Calculated properties

BaIrZnIn₂ in P4/mmm, #123
functional: r²SCAN
mean interband ε2 from 800 to 2500 nm: 7.2

ordered Al₀.₅In₁.₅SnS in C2, #5
functional: GGA-PBEsol
volume: 29 Å³ per atom

MgGeBr4 in R-3m
functional: HSE
calculated least direct gap: 3.37 eV
calculated band gap with spin-orbit coupling: 3.14 eV

Nb₂MoRu in Fm3̄m, #225
functional: r²SCAN
formation energy: -0.3 eV per atom

wurtzite CdTe in P63mc, holes
functional: PBEsol on HSE06 bands with spin–orbit coupling
drift mobility at 300 K: 95 cm²/(V s)
weighted mobility at 300 K: 41 cm²/(V s)
diffusion coefficient at 300 K: 2.5 cm²/s
momentum relaxation time at 300 K: 35 fs
acoustic branches share of resistance to nearest 5 percent: 5
conductivity mass at 300 K: 0.66 m_e

Ta2W2Mo2C3N3 in Imm2, spin-orbit: if heavy
functional: the Boltzmann equation for a metal (r2SCAN, scaled by Ziman's formula, with PBEsol's spin-orbit correction)
phonon-limited resistivity at 77 K by Ziman's formula: 0.82 μΩ cm

FeCrIrO₆ in P3̄1c, #163
functional: r2SCAN+U
magnetic moment: 0.6 μB per atom

TiNi12Ga3 in P4/mmm
functional: r²SCAN
volume: 11 Å³ per atom

a-Si₀.₄₆Te₀.₃₁S₀.₂₃
functional: r2SCAN+rVV10
remark: a learned potential made the glass; this method failed its lab check; its conductivities tend to be low
Allen-Feldman thermal conductivity (100 K): 0.139 W/(m K)
Allen-Feldman thermal conductivity (150 K): 0.155 W/(m K)
Allen-Feldman thermal conductivity (200 K): 0.165 W/(m K)
Allen-Feldman thermal conductivity (250 K): 0.170 W/(m K)
Allen-Feldman thermal conductivity (400 K): 0.178 W/(m K)
Allen-Feldman thermal conductivity (500 K): 0.180 W/(m K)

Heusler TiCo₂Al in Fm3̄m, #225
functional: GGA-PBEsol
magnetic moment: 0.2 μB per atom
experimental value: saturation moment per atom = 0.175 μB (L2_1)

Cd₄MgIn₃ in R3̄m, #166
functional: PET-OMat-S (machine-learned potential)
formation energy: 0.0 eV per atom

ordered BaMg₀.₅Zn₁.₅Pt₂ in P4̄m2, #115
functional: r²SCAN
unscreened plasma energy of free electrons: 3.74 eV
least unscreened plasma energy over polarisations: 3.13 eV
lowest plasmon: 11.19 eV
plasmonic quality −ε1/ε2 at 633 nm: 0.33
sunlight absorbed by an opaque piece: 41 %
daylight through a 10 nm film: 36 %

A15 Nb₃Te
functional: r²SCAN
highest mode slope: 3.0 cm-1/GPa
highest mode Gruneisen parameter: 1.98
least Gruneisen parameter of modes from 50 cm-1: 1.37
bulk modulus: 176 GPa

Ba₂MnO₄ in Pnma, #62
functional: r2SCAN+U
field gradient Vzz (Mn): -9.82 ×10²¹ V/m²
field gradient's asymmetry (Mn): 0.57
quadrupole coupling size (Mn): 78.3 MHz
highest NQR line (Mn): 22.2 MHz

CdMn₃Sb₄O₁₄ in P3₁21, #152
functional: r2SCAN+U
volume: 12 Å³ per atom

a-Sn₀.₂₄Ga₀.₂₂Te₀.₅₄
functional: r2SCAN+rVV10
remark: a learned potential made the glass; its conductivities tend to be high
Cahill-Pohl minimum thermal conductivity at 300 K: 0.28 W/(m K)
Cahill-Pohl minimum thermal conductivity at high temperature: 0.28 W/(m K)
longitudinal speed of sound: 2.50 km/s
transverse speed of sound: 1.37 km/s